DFT results

Au₆ScZn₈ in #148 by DFT (r2SCAN) => interband contribution to ε2 at 3 eV 13, interband contribution to ε2 at 5 eV 4.8
Ge₂LaPtZn in #129 by DFT (r2SCAN) => interband contribution to ε2 at 0.5 eV 52, interband contribution to ε2 at 0.75 eV 33, interband contribution to ε2 at 1 eV 18, interband contribution to ε2 at 1.25 eV 19, interband contribution to ε2 at 1.5 eV 20, interband contribution to ε2 at 2 eV 19
BInScZr₂ in #123 by DFT (r2SCAN) => interband contribution to ε2 at 0.5 eV 1.3, interband contribution to ε2 at 0.75 eV 3.4, interband contribution to ε2 at 1 eV 9.8, interband contribution to ε2 at 1.25 eV 15, interband contribution to ε2 at 1.5 eV 18, interband contribution to ε2 at 2 eV 20
Al₂GaRh₃ in #123 by DFT (r2SCAN) => interband contribution to ε2 at 3 eV 12, interband contribution to ε2 at 5 eV 5.0
Au₄Ga₂ScY in #166 by DFT (r2SCAN) => interband contribution to ε2 at 0.5 eV 60, interband contribution to ε2 at 0.75 eV 61, interband contribution to ε2 at 1 eV 45, interband contribution to ε2 at 1.25 eV 33, interband contribution to ε2 at 1.5 eV 25, interband contribution to ε2 at 2 eV 12
BCRu₂Y in #63 by DFT (r2SCAN) => interband contribution to ε2 at 0.5 eV 63, interband contribution to ε2 at 0.75 eV 39, interband contribution to ε2 at 1 eV 33, interband contribution to ε2 at 1.25 eV 27, interband contribution to ε2 at 1.5 eV 29, interband contribution to ε2 at 2 eV 23
CuGe₂In₃Y₃ in #189 by DFT (r2SCAN) => interband contribution to ε2 at 0.5 eV 23, interband contribution to ε2 at 0.75 eV 19, interband contribution to ε2 at 1 eV 39, interband contribution to ε2 at 1.25 eV 40, interband contribution to ε2 at 1.5 eV 29, interband contribution to ε2 at 2 eV 20
AlSn₂Zr₆ in #189 by DFT (r2SCAN) => interband contribution to ε2 at 3 eV 15, interband contribution to ε2 at 5 eV 7.0
Ga₂Li₂Pt in #166 by DFT (r2SCAN) => interband contribution to ε2 at 3 eV 8.4, interband contribution to ε2 at 5 eV 7.6
Cd₂MgSc in #225 by DFT (r2SCAN) => interband contribution to ε2 at 0.5 eV 13, interband contribution to ε2 at 0.75 eV 20, interband contribution to ε2 at 1 eV 37, interband contribution to ε2 at 1.25 eV 28, interband contribution to ε2 at 1.5 eV 16, interband contribution to ε2 at 2 eV 12
Ba2Pd6SiP in R-3m by DFT (r2SCAN) => interband contribution to ε2 at 0.5 eV 24, interband contribution to ε2 at 0.75 eV 36, interband contribution to ε2 at 1 eV 27, interband contribution to ε2 at 1.25 eV 11, interband contribution to ε2 at 1.5 eV 14, interband contribution to ε2 at 2 eV 16
InS₂Ta in #194 by DFT (r2SCAN) => interband contribution to ε2 at 0.5 eV 38, interband contribution to ε2 at 0.75 eV 37, interband contribution to ε2 at 1 eV 22, interband contribution to ε2 at 1.25 eV 8.6, interband contribution to ε2 at 1.5 eV 5.1, interband contribution to ε2 at 2 eV 8.9
AuHf₄N₂Zn in #187 by DFT (r2SCAN) => interband contribution to ε2 at 3 eV 12, interband contribution to ε2 at 5 eV 5.1
Nb2Cu3Zn in P63/mmc by DFT (r2SCAN) => interband contribution to ε2 at 0.5 eV 70, interband contribution to ε2 at 0.75 eV 52, interband contribution to ε2 at 1 eV 43, interband contribution to ε2 at 1.25 eV 40, interband contribution to ε2 at 1.5 eV 36, interband contribution to ε2 at 2 eV 29
CsPdTe in #12 by r²SCAN+rVV10 => interband contribution to ε2 at 0.5 eV 0.89, interband contribution to ε2 at 0.75 eV 2.6, interband contribution to ε2 at 1 eV 3.0, interband contribution to ε2 at 1.25 eV 1.7, interband contribution to ε2 at 1.5 eV 0.97, interband contribution to ε2 at 2 eV 1.8
Ba₂Rh₅Sb₄ in #69 by DFT (r2SCAN) => interband contribution to ε2 at 0.5 eV 73, interband contribution to ε2 at 0.75 eV 38, interband contribution to ε2 at 1 eV 20, interband contribution to ε2 at 1.25 eV 12, interband contribution to ε2 at 1.5 eV 12, interband contribution to ε2 at 2 eV 14
AgPd₆W in #123 by DFT (r2SCAN) => interband contribution to ε2 at 0.5 eV 35, interband contribution to ε2 at 0.75 eV 47, interband contribution to ε2 at 1 eV 48, interband contribution to ε2 at 1.25 eV 52, interband contribution to ε2 at 1.5 eV 48, interband contribution to ε2 at 2 eV 41
Ca₃PdPt₂ in #65 by DFT (r2SCAN) => interband contribution to ε2 at 0.5 eV 56, interband contribution to ε2 at 0.75 eV 45, interband contribution to ε2 at 1 eV 52, interband contribution to ε2 at 1.25 eV 45, interband contribution to ε2 at 1.5 eV 30, interband contribution to ε2 at 2 eV 11
Al₄Au₃GeY₂ in #115 by DFT (r2SCAN) => interband contribution to ε2 at 3 eV 15, interband contribution to ε2 at 5 eV 7.0
PdSnTe₃ in #11 by r²SCAN+rVV10 => interband contribution to ε2 at 0.5 eV 40, interband contribution to ε2 at 0.75 eV 36, interband contribution to ε2 at 1 eV 34, interband contribution to ε2 at 1.25 eV 29, interband contribution to ε2 at 1.5 eV 25, interband contribution to ε2 at 2 eV 25
AuBaGa₂ in #166 by DFT (r2SCAN) => interband contribution to ε2 at 3 eV 8.5, interband contribution to ε2 at 5 eV 7.2
ordered LaGe₀.₅Si₀.₅ in #36 by DFT (r2SCAN) => interband contribution to ε2 at 3 eV 15, interband contribution to ε2 at 5 eV 8.8
GeMn₃Ta₂ in #194 by DFT (r2SCAN) => interband contribution to ε2 at 3 eV 17, interband contribution to ε2 at 5 eV 12
AlCaGe₂ in #164 by DFT (r2SCAN) => interband contribution to ε2 at 0.5 eV 2.7, interband contribution to ε2 at 0.75 eV 2.8, interband contribution to ε2 at 1 eV 3.3, interband contribution to ε2 at 1.25 eV 4.0, interband contribution to ε2 at 1.5 eV 6.9, interband contribution to ε2 at 2 eV 12